Simulation summary

formula  space group  case  theory  remark  result
trigonal BaMg$_5$Sb$_4$  P$\bar{3}$m1  -  r2SCAN+rVV10  -  convex hull distance ΔE$_{hull}$ 12 meV per atom; cohesive energy (E$_{coh}$) 2.96 eV atom⁻¹; mass per unit volume 4.27 g/cm3; ΔH$_f$ (incl. SOC) -0.713 eV atom⁻¹
orthorhombic perovskite ZnGeO$_3$  -  Pd at the Ge position (Pd$_{Ge}$), 1 in 8  TM  doubtful: it includes the strain energy of another functional's geometry  substitutional energy 4.17 eV
monoclinic AsS$_2$  C2/m  +2% uniaxial strain along [010], other dimensions held  HSE06+D3  -  computed energy band gap 1.48 eV
orthorhombic MgHg$_2$Te$_3$  Cmc2$_1$  -  r2SCAN+rVV10  -  m*$_h$,b 0.72 m_0; hole mass along the a-axis 0.76 m_0; m$_h$* along c 1.2 m_0
orthorhombic MnGa$_2$TeO$_8$  Cmmm  at 300 K  r2SCAN+U  -  lattice component of thermal conductivity (κ$_l$) 24 W/m-K; lattice thermal conductivity without isotope scattering 24 W/m-K; lattice thermal conductivity at a grain size of 100 nm 13 W/m-K; lattice contribution to the thermal diffusivity 8.2 mm²/s; volumetric specific heat at constant volume 2.89 MJ/(m³ K); anharmonic phonon linewidth as a percentage of phonon frequency (weighted by heat capacity) 0.89
full-Heusler Co$_2$MnGe(111) on rhombohedral Sb$_2$TeSe$_2$(0001)  -  -  r2SCAN+rVV10  this method failed a lab check: work of separation  W$_{sep}$ 2.43 J m-2
rhombohedral NaTbSe$_2$  R$\bar{3}$m  valence-band holes  r2SCAN + SOC  -  Seebeck coefficient S at T = 900 K and doping concentration 1e+18 cm⁻³ 680 μV/K; Seebeck coefficient S at T = 900 K and doping concentration 1e+19 cm⁻³ 482 μV/K; Seebeck coefficient S at T = 900 K and doping concentration 1e+20 cm⁻³ 291 μV/K; Seebeck coefficient S at T = 900 K and doping concentration 1e+21 cm⁻³ 126 μV/K
rhombohedral InTa$_6$Cl$_{18}$  R$\bar{3}$  -  r2SCAN shifted to the HSE06 gap  -  RI (long-wavelength limit) 2.35; high-frequency dielectric constant 5.52; optical constant n at 589 nm 2.32; optical birefringence (λ → ∞) 0.002
olivine-type CaYbInS$_4$  -  at 300 K  r2SCAN+rVV10  -  lattice thermal conductivity along the a axis within a single 100 nm grain 1.3 W/m-K; b-axis lattice thermal conductivity of a single 100 nm grain 2.5 W/m-K; κ$_L$ ∥ c (within one 100 nm grain) 2.2 W/m-K
Ti6MoGa  P-6m2  -  r²SCAN  -  Ga 4p PDOS per atom integrated over occupied states 2.7; barycentre of the filled part of the Ga 4p band referenced to the Fermi energy -2.71 eV
YScCu2  P4/mmm  -  r²SCAN  -  average QTAIM atomic volume of Y 15.8 Å3; average QTAIM atomic volume of Sc 12.5 Å3; average QTAIM atomic volume of Cu 23.6 Å3
orthorhombic Rb$_2$AuTaTe$_4$  Fddd  -  r2SCAN+rVV10  -  convex hull distance ΔE$_{hull}$ 4 meV per atom; cohesive energy (E$_{coh}$) 3.69 eV atom⁻¹; mass per unit volume 5.92 g/cm3; ΔH$_f$ (incl. SOC) -0.714 eV atom⁻¹